DFT results

## Li2Fe2OSe3 [C2]
DFT (r2SCAN) results
density: 4.08 g/cm³
cohesive energy: 3.91 eV/atom

## CrFeAs [P-62m]
DFT (r2SCAN) results
volume: 14.5 Å³/atom